First-principles data

Within SCAN, HfAu₂Zn [#225] is found to have a DOS near E_F (about ±0.2 eV) of 0.389 states/eV per atom and a ⟨v_F⟩ of 7.890 10⁵ m/s.